Calculated properties

Compound & Space group & Method & Result \\
\hline
Sr$_2$CaMgCd$_2$Sb$_2$As$_2$ & Cm & r2SCAN & unit cell volume (20 atoms) 559.2 Å³; volume per atom 27.96 Å³ \\
CaMgNiAl3 & Cmcm & r2SCAN & cell volume 446.9 Å³; number of atoms in the cell 24 \\
SnIn$_2$S$_2$Te$_2$ & R3m & r2SCAN+rVV10 & cell volume (hexagonal axes) 565.9 Å³; number of formula units Z 3; volume per atom 26.95 Å³ \\
Ba$_2$CuAgCd$_2$S$_5$ & Cm & MACE-MPA-0+D3(BJ) (machine-learned potential) & cell volume V (22 atoms) 513.0 Å³; volume per atom 23.32 Å³ \\
LaRu$_2$B$_2$ & I4/mmm & r2SCAN+SOC & unit-cell volume (10 atoms) 160.8 Å³; volume per atom 16.08 Å³ \\
CdCuAl$_4$O$_8$ & F$\bar{4}$3m & SevenNet-0 (machine-learned potential) & volume of the conventional unit cell 579.1 Å³; number of atoms in the cell 56 \\
C$_3$H$_6$N$_4$O$_3$ & C2/c & r2SCAN+rVV10 & unit cell volume (Z = 8) 1036 Å³ \\
GeSiCSn & R3m & PBE & volume of the conventional unit cell (hexagonal axes, Z = 6) 455.1 Å³ \\